Simulation summary

Task: estimate the r²SCAN result for trigonal barium nickel tantalate (P-3m1, trigonal).
Answer: magnetic moment per formula unit 0.00 μB

Task: estimate the r2SCANh result for orthorhombic Cr2VO6 (Pna21, orthorhombic).
Answer: magnetic moment per formula unit 5.00 μB

Q: What does r2SCAN+rVV10 give for orthorhombic K2HgSn (Cmcm, orthorhombic)?
A: The magnetic moment per formula unit is 0.00 μB.

Task: estimate the r²SCAN result for orthorhombic NaMgSiF7 (Imma, orthorhombic).
Answer: magnetic moment per formula unit 0.00 μB